formula  symmetry  method  result
perovskite potassium nickel trifluoride  -  r2SCAN+U shifted to the HSE06 gap  photon energy hν at the 10 per micron onset of direct absorption 6.81 eV; direct absorption coefficient at 589 nm 0.00 per μm; maximum theoretical PV efficiency for a 0.5-micrometer-thick absorber (direct absorption only) 0.0 %
Ca$_6$PdO$_8$  Fm$\bar{3}$m, No. 225  r2SCAN shifted to the HSE06 gap  photon energy hν at the 10 per micron onset of direct absorption 4.41 eV; direct absorption coefficient at 589 nm 0.00 per μm; maximum theoretical PV efficiency for a 0.5-micrometer-thick absorber (direct absorption only) 0.5 %
CsBaRhF$_6$  F$\bar{4}$3m, No. 216  r2SCAN shifted to the HSE06 gap  photon energy hν at the 10 per micron onset of direct absorption 7.85 eV; direct absorption coefficient at 589 nm 0.00 per μm; maximum theoretical PV efficiency for a 0.5-micrometer-thick absorber (direct absorption only) 0.0 %
Gd3Al5O12  Ia-3d  r2SCAN shifted to the HSE06 gap  photon energy hν at the 10 per micron onset of direct absorption 6.61 eV; direct absorption coefficient at 589 nm 0.00 per μm; maximum theoretical PV efficiency for a 0.5-micrometer-thick absorber (direct absorption only) 0.0 %
Ba2PrSbO6  Fm-3m  r2SCAN shifted to the HSE06 gap  photon energy hν at the 10 per micron onset of direct absorption 6.54 eV; direct absorption coefficient at 589 nm 0.00 per μm; maximum theoretical PV efficiency for a 0.5-micrometer-thick absorber (direct absorption only) 0.0 %
LiRa$_2$IO$_6$  Fm$\bar{3}$m, No. 225  r2SCAN shifted to the HSE06 gap  photon energy hν at the 10 per micron onset of direct absorption 5.17 eV; direct absorption coefficient at 589 nm 0.00 per μm; maximum theoretical PV efficiency for a 0.5-micrometer-thick absorber (direct absorption only) 0.0 %
Cs2RbVF6  R-3m  r2SCAN+U shifted to the HSE06 gap  photon energy hν at the 10 per micron onset of direct absorption 7.62 eV; direct absorption coefficient at 589 nm 0.00 per μm; maximum theoretical PV efficiency for a 0.5-micrometer-thick absorber (direct absorption only) 0.1 %
perovskite cesium calcium hydride  -  r2SCAN shifted to the HSE06 gap  photon energy hν at the 10 per micron onset of direct absorption 4.74 eV; direct absorption coefficient at 589 nm 0.00 per μm; maximum theoretical PV efficiency for a 0.5-micrometer-thick absorber (direct absorption only) 0.0 %
cubic GdTlCs2F6  Fm-3m  r2SCAN shifted to the HSE06 gap  photon energy hν at the 10 per micron onset of direct absorption 6.45 eV; direct absorption coefficient at 589 nm 0.00 per μm; maximum theoretical PV efficiency for a 0.5-micrometer-thick absorber (direct absorption only) 0.0 %
Na6SrI8  Fm-3m  r2SCAN+rVV10 shifted to the HSE06 gap  photon energy hν at the 10 per micron onset of direct absorption 5.56 eV; direct absorption coefficient at 589 nm 0.00 per μm; maximum theoretical PV efficiency for a 0.5-micrometer-thick absorber (direct absorption only) 0.0 %
RaSrZrSnO$_6$  F$\bar{4}$3m, No. 216  r2SCAN shifted to the HSE06 gap  photon energy hν at the 10 per micron onset of direct absorption 6.44 eV; direct absorption coefficient at 589 nm 0.00 per μm; maximum theoretical PV efficiency for a 0.5-micrometer-thick absorber (direct absorption only) 0.0 %
Li4Al3Ge3O12I  P-43n  r2SCAN shifted to the HSE06 gap  photon energy hν at the 10 per micron onset of direct absorption 6.31 eV; direct absorption coefficient at 589 nm 0.00 per μm; maximum theoretical PV efficiency for a 0.5-micrometer-thick absorber (direct absorption only) 0.0 %
langbeinite-type K$_2$Mg$_2$Be$_3$F$_{12}$  -  r2SCAN shifted to the HSE06 gap  photon energy hν at the 10 per micron onset of direct absorption 10.46 eV; direct absorption coefficient at 589 nm 0.00 per μm; maximum theoretical PV efficiency for a 0.5-micrometer-thick absorber (direct absorption only) 0.0 %
cubic NaFr2SbCl6  Fm-3m  r2SCAN+rVV10 shifted to the HSE06 gap  photon energy hν at the 10 per micron onset of direct absorption 4.16 eV; direct absorption coefficient at 589 nm 0.00 per μm; maximum theoretical PV efficiency for a 0.5-micrometer-thick absorber (direct absorption only) 0.0 %
K2CrHf2Se6  C2/m  r2SCAN+rVV10 shifted to the HSE06 gap  photon energy hν at the 10 per micron onset of direct absorption 1.52 eV; maximum theoretical PV efficiency for a 0.5-micrometer-thick absorber (direct absorption only) 28.3 %
CsRbAs2P  Fmmm  r2SCAN+rVV10 shifted to the HSE06 gap  photon energy hν at the 10 per micron onset of direct absorption 1.70 eV; maximum theoretical PV efficiency for a 0.5-micrometer-thick absorber (direct absorption only) 23.9 %